Calculated properties

crystal	space group	case	functional	result
BaSrNb2O6	P4/mmm	-	r2SCAN	modulus of rigidity (G) 94 GPa; Young's modulus E 243 GPa
Li2UAt6	P-31m	-	HSE06	calculated minimum direct band gap 2.19 eV
Y6CoSn2	Imm2	-	r2SCAN	ρ 5.56 g/cm3
K4Na2Si6O15	C2/c	(10-1) surface	r2SCAN	valence band maximum below the vacuum level 4.42 eV
Co₂AgSb₄	R3̄m, #166	-	PET-OMat-S (machine-learned potential)	C44 34.84 GPa; Poisson's ratio from the Hill-averaged bulk and shear moduli 0.352; longitudinal acoustic velocity (polycrystalline average) 3.873 km/s; speed of sound (shear waves, polycrystal) 1.849 km/s; Debye temperature derived from elastic moduli 226.0 K
Bi₃O₅	C2/m, #12	-	r2SCAN+rVV10	ρ 9.25 g/cm3; energy relative to the most stable decomposition products 71 meV/atom; atomization energy per atom 3.92 eV per atom; electronic DOS g(E_F) 0.09 per eV per atom
Hf₃Pd₂AuAl₃	P6̄2m, #189	-	r2SCAN	mean Bader charge on hafnium atoms 1.65 e; mean Bader charge on palladium atoms -2.82 e; mean Bader charge on gold atoms -3.39 e; mean Bader charge on aluminum atoms 1.36 e
Rh7Sn3	C2/m	at 3 GPa	r2SCAN	a 14.20 Å; cell parameter along the b axis 4.029 Å; unit-cell edge length c 5.550 Å; ρ 11.69 g/cm3; avg. NN distance r_NN 2.690 Å; minimum first-shell coordination distance d_min of Rh 2.624 Å
In₂GaAlSb₂As₂	P1, #1	-	PET-OMat-S+D3(BJ) (machine-learned potential)	ΔE_f -0.14 eV per atom
Ba₂Rh₂GeSi	P4mm, #99	-	r2SCAN+rVV10	L* (CIELAB colour) 67; a* (CIELAB colour) 10; yellowness (b*) 1; C* value in CIELAB color space 10
HNiOF	R3m	-	MGGAC	highest spin magnetic moment among all atomic sites 1.744 μ_B
Sr2ZnCoO2S2	P3m1	-	r2SCAN	E above hull 5 meV/atom; atomization energy per atom 4.61 eV per atom; ρ 4.36 g/cm3